DFT results

When CoNi6Pt (P-6m2) is calculated with DFT-r2SCAN, the slope of ln(magnetic moment) vs. ln(volume) is 0.98 and the B is 220 GPa. When Zr5Fe2Pt (I4/mcm, tetragonal) is calculated with DFT-r2SCAN, the slope of ln(magnetic moment) vs. ln(volume) is 2.32 and the B is 119 GPa.